| crystal | space group | case | method | remark | absolute Seebeck coefficient S(T = 600 K) at doping level N = 1e+18 cm⁻³ [uV/K] | absolute Seebeck coefficient S(T = 600 K) at doping level N = 1e+19 cm⁻³ [uV/K] | absolute Seebeck coefficient S(T = 600 K) at doping level N = 1e+20 cm⁻³ [uV/K] | absolute Seebeck coefficient S(T = 600 K) at doping level N = 1e+21 cm⁻³ [uV/K] |
|---|---|---|---|---|---|---|---|---|
| beta-GeS2 | P21/c | holes | r2SCAN+SOC | - | 723 | 524 | 326 | 130 |
| SrGa2Te4 | I422 | holes | r2SCAN+SOC | The undoped crystal's own electrons and holes change the coefficient by 10 μV/K or more up to 10¹⁸ per cm³ at 600 K and up to 10¹⁹ at 900 K, and the second set's often at heavier doping and lower temperature too. Those values, of which some even have their sign reversed, hang on the gap, and on giving electrons and holes the same relaxation time. r2SCAN usually makes a gap too narrow. HSE06 gives these bands a gap of 0.71 eV | 232 | 361 | 192 | 87 |